Simulation summary

crystal & symmetry & method & remark & result & measured \\
\hline
Co4MnTi3 & R-3m, rhombohedral & DFT (r2SCAN) & - & reflectance (450 nm) 56 %; reflectance (550 nm) 54 %; reflectance (633 nm) 51 %; reflectance (650 nm) 50 % & - \\
SnY4La4Ge3N2 & Amm2, orthorhombic & MACE-MPA-0 (machine-learned potential) & - & shear modulus (Hill average) 40.04 GPa; Young's modulus (Hill average) 99.10 GPa; Poisson's ratio (Hill average) 0.237; longitudinal speed of sound in a polycrystal 4.445 km/s; transverse speed of sound in a polycrystal 2.608 km/s; elastic Debye temperature 291.7 K & - \\
W2Sr5N7 & P-1, triclinic & DFT (r2SCAN) & - & elastic constant (C45) 5.0 GPa; elastic constant (C46) 1.5 GPa; elastic constant (C56) 5.2 GPa & - \\
Hf2ON2 & P1 & DFT (r2SCAN) & - & electronic permittivity by r2SCAN 6.48 & - \\
La3RhSe2 & I4/mmm & hybrid DFT (HSE06) & - & calculated band gap 0.00 eV & - \\
P-4m2 InGaAs2(100) [zincblende (110)] on I-42d ZnSnP2(110) & - & r2SCAN+rVV10 with dielectric-dependent hybrid r2SCAN band edges & not checked against measurements & valence offset (film less substrate) 0.46 eV; conduction offset (film less substrate) -0.73 eV & - \\
ZnAl & P4/nmm & DFT (r2SCAN) & - & volume 15.2 Å³/atom & - \\
IrRh5Ta4 & P-1, triclinic & DFT (r2SCAN) & - & interband ε2 (0.5 eV) 87; interband ε2 (0.75 eV) 59; interband ε2 (1 eV) 43; interband ε2 (1.25 eV) 36; interband ε2 (1.5 eV) 34; interband ε2 (2 eV) 29 & - \\
Y6CAs2S3 & C2/m, monoclinic & MACE-MPA-0 (machine-learned potential) & - & shear modulus (Hill average) 54.89 GPa; Young's modulus (Hill average) 133.6 GPa; Poisson's ratio (Hill average) 0.217; longitudinal speed of sound in a polycrystal 5.508 km/s; transverse speed of sound in a polycrystal 3.312 km/s; elastic Debye temperature 389.9 K & - \\
Pt(SO4)2 & C2/m & r2SCAN+rVV10 & - & mean electron mass 2.80 m_e & - \\
Te3SeO8 & P-1, triclinic & r2SCAN+rVV10 & without LO-TO splitting & top optical phonon 798 cm-1 & - \\
Ca2IrSn8 & P4/mmm & DFT (r2SCAN) & - & interband ε2 (3 eV) 13; interband ε2 (5 eV) 5.9 & - \\
Rh3Ca2P2 & C2/m, monoclinic & DFT (r2SCAN) & - & elastic constant (C44) 47.8 GPa; elastic constant (C55) 29.0 GPa; elastic constant (C66) 42.2 GPa; elastic constant (C15) -5.9 GPa; elastic constant (C25) -3.8 GPa; elastic constant (C35) 9.4 GPa & - \\
ZrS2 & R-3m & r2SCAN+D3(BJ) & - & calculated band gap 1.08 eV & ZrS2 (P-3m1): band gap = 1.82 eV \\
Si25.4P6.8O67.8 glass & - & r2SCAN with HSE06's shift & a learned potential made the glass & calculated Tauc gap 7.885 eV; refractive index at 633 nm 1.495 & - \\
Os3SrBa2O12 & R-3m, rhombohedral & DFT (r2SCAN) & - & mean Bader basin volume (Ba) 24.0 Å³; mean Bader basin volume (Sr) 16.2 Å³; mean Bader basin volume (Os) 10.2 Å³; mean Bader basin volume (O) 13.1 Å³ & - \\